DFT results

Formula	Space group	Functional	Result
NaTl2NpBr6	P21/c	r²SCAN+U	energy above the convex hull 24 meV/atom; volumetric mass density 5.52 g cm⁻³
Mg2ZrS4	Cmcm	r²SCAN	energy above the convex hull 67 meV/atom; cohesion energy 4.65 eV per atom; volumetric mass density 3.38 g cm⁻³
Ba6PdS5	C2/m	r²SCAN+rVV10	energy above the convex hull 41 meV/atom; cohesion energy 4.86 eV per atom; volumetric mass density 4.61 g cm⁻³
C5H5CoN7O2	P21/c	r²SCAN+rVV10	energy above the convex hull 370 meV/atom; cohesion energy 4.75 eV per atom; volumetric mass density 2.09 g cm⁻³